r2SCAN run on Fe₇RuO₁₂ in P1 finished: magnetic polarization (J = μ_0M) from r2SCAN = 0.23 T